Crystal; Space group; Functional; Eg (HSE06) [eV]
K3InP2; Ibam; DFT-HSE06; 1.63